First-principles data

| Compound | Symmetry | Case | Theory | Coefficient of the T-linear term in the electronic heat capacity [mJ/(mol K²)] |
|---|---|---|---|---|
| VP | I4_1md, no. 109 | constrained to the WP lattice | PBEsol+DMFT | 0.958 |
| YTi2Ru3 | P4/mmm, no. 123 | - | PBEsol+DMFT | 5.598 |
| TiPd | P21/m | - | PBEsol+DMFT | 6.102 |
| Mo6Co7 μ phase | - | - | PBEsol+DMFT | 56.15 |
| ZrNi2Si2 | I4/mmm, no. 139 | +4.5% shear, axes [100] and [001] | PBEsol+DMFT | 6.510 |
| Mn2Fe2Ni3 | R3m, no. 160 | P = 15 GPa | PBEsol+DMFT | 55.601 |
| L12 CoPt3 | - | - | PBEsol+DMFT | 74.72 |
| Co3Pt2Cu | C2/m, no. 12 | - | PBEsol+DMFT | 131.40 |
| HfMoNb | I4mm, no. 107 | - | PBEsol+DMFT | 10.248 |
| Pt7Ni2 | P-31m, no. 162 | +2.4% isotropic strain within the (11-20) plane | PBEsol+DMFT | 61.713 |
| IrCo3(11-20) slab | P-6m2, no. 187 | film 3.9 angstroms in thickness | PBEsol+DMFT | 134.84 |
| Au2Ni4In2BC | I4/mmm, no. 139 | - | PBEsol+DMFT | 10.53 |
| WMn2Ga(110) slab | Fm-3m, no. 225 | film 6.2 angstroms in thickness | PBEsol+DMFT | 55.84 |
| TaVGe | Fmmm, no. 69 | - | PBEsol+DMFT | 8.139 |
| CrIr | P4/mmm, no. 123 | - | PBEsol+DMFT | 6.182 |
| Ti2Al5 | C2/m, no. 12 | - | PBEsol+DMFT | 13.286 |
| Ti2Te | I4/mmm | - | PBEsol+DMFT | 6.510 |
| HfTi3Mn3Ir | Pmmm, no. 47 | - | PBEsol+DMFT | 22.184 |
| C10H12Br2CuN4O2 | P-1, no. 2 | P = 2 GPa | PBEsol+DMFT | 17.86 |
| MgV4S8(001) slab | F-43m, no. 216 | film 4.9 angstroms in thickness | PBEsol+DMFT | 125.05 |
| LiRuO3 | R-3c | - | PBEsol+DMFT | 10.900 |
| BaAuRhP2 | I-4m2, no. 119 | - | PBEsol+DMFT | 9.165 |
| ZrHf4Co | P4/mmm, no. 123 | uniaxial strain ε = -1.2% along [001] | PBEsol+DMFT | 16.194 |
| LuCu2O4 | I4_1/a, no. 88 | uniaxial strain ε = +1% along [001] | PBEsol+DMFT | 21.161 |
| Co2LiSn | Fm-3m | on the lattice of Co2FeSn | PBEsol+DMFT | 8.360 |
| BaSrAgCuO4 | Pmmm, no. 47 | - | PBEsol+DMFT | 1.392 |
| TiAlSi | P-62m, no. 189 | constrained to the ScAlSi lattice | PBEsol+DMFT | 7.992 |
| Pt5NiCu6 | Immm | (001) surface, 11.4 Å film | PBEsol+DMFT | 26.71 |
| VPd2Pt | P4/mmm | -1.6% biaxial strain in the (100) plane | PBEsol+DMFT | 50.08 |
| Mo3AlGa2Sb3 | Fmm2, no. 42 | -0.8% isotropic strain within the (100) plane | PBEsol+DMFT | 2.970 |
| Sc4CoCu2Ga | R-3m, no. 166 | +1.2% isotropic strain within the (10-10) plane | PBEsol+DMFT | 11.224 |
| Rh4NiAu | P4/mmm | - | PBEsol+DMFT | 31.374 |